Calculated properties

Crystal  Space group  Functional  Result
Ba2SrNpS6  P2_1/c  r²SCAN+rVV10  quadrupole coupling size (Sr) 9.26 MHz; highest NQR line (Sr) 1.49 MHz
hexagonal Ge2Sb2Te5  P-3m1  r²SCAN+rVV10  quadrupole coupling size (Sb) 7.58 MHz; highest NQR line (Sb) 2.27 MHz
BaMoCl6  R-3  r²SCAN+U+rVV10  quadrupole coupling size (Mo) 8.09 MHz; highest NQR line (Mo) 2.43 MHz; field gradient Vzz (Cl) 11.8 ×10²¹ V/m²; field gradient's asymmetry (Cl) 0.14; quadrupole coupling size (Cl) 23.4 MHz; highest NQR line (Cl) 11.7 MHz
Hf2TiRh  P4/mmm  DFT-r2SCAN  quadrupole coupling size (Ti) 25.9 MHz; highest NQR line (Ti) 5.56 MHz; field gradient Vzz (Rh) -9.87 ×10²¹ V/m²; field gradient's asymmetry (Rh) 0.00
Sr2GeO4  Fddd  DFT-r2SCAN  quadrupole coupling size (Ge) 23.6 MHz; highest NQR line (Ge) 3.84 MHz; field gradient Vzz (O) 8.18 ×10²¹ V/m²; field gradient's asymmetry (O) 0.20; quadrupole coupling size (O) 5.06 MHz; highest NQR line (O) 1.51 MHz
CuInHfS4  Imma  DFT-r2SCAN  quadrupole coupling size (In) 146 MHz; highest NQR line (In) 24.3 MHz; field gradient Vzz (Hf) 3.91 ×10²¹ V/m²; field gradient's asymmetry (Hf) 0.20; quadrupole coupling size (Hf) 319 MHz; highest NQR line (Hf) 68.0 MHz
Cs2Mn(SeO4)2·6H2O Tutton's salt  -  r²SCAN+U  quadrupole coupling size (Mn) 19.1 MHz; highest NQR line (Mn) 5.44 MHz; field gradient Vzz (Se) -1.40 ×10²¹ V/m²; field gradient's asymmetry (Se) 0.82
BiGaV2O8  P-3m1  DFT-r2SCAN  quadrupole coupling size (Ga) 8.94 MHz; highest NQR line (Ga) 4.47 MHz; field gradient Vzz (V) 1.70 ×10²¹ V/m²; field gradient's asymmetry (V) 0.00; quadrupole coupling size (V) 2.14 MHz; highest NQR line (V) 0.458 MHz